orthorhombic VGdB$_4$ (Pbam, #55)
functional: PBEsol, harmonic
ratio of the lowest phonon gap's upper edge to its lower (1 if there is no gap) by PBEsol: 1.05
zero-point energy by PBEsol: 88.8 meV per atom
vibrational entropy at 298 K by PBEsol: 79.2 J/(mol K)
harmonic heat capacity per volume at 298 K by PBEsol: 2.705 MJ/(m³·K)

NaPt3Ga2 (P6/mmm), element: Na
functional: PBEsol, harmonic
ratio of the lowest phonon gap's upper edge to its lower (1 if there is no gap) by PBEsol: 1.31
zero-point energy by PBEsol: 24.4 meV per atom
vibrational entropy at 298 K by PBEsol: 241.8 J/(mol K)
mean frequency of Na's vibrations by PBEsol: 127 cm⁻¹
mean force constant of Na by PBEsol: 25 N/m
root-mean-square displacement of Na along one axis at 0 K by PBEsol: 0.084 Å